crystal  space group  theory  result
Zr2AuSe4  Fd-3m, cubic  GFN1-xTB (tight binding)  volume of the conventional unit cell (Z = 8) 1355 Å³
cesium nitrate (CsNO3)  Pmmn, orthorhombic  r2SCAN  volume of the conventional unit cell (10 atoms) 175.5 Å³; volume per atom 17.55 Å³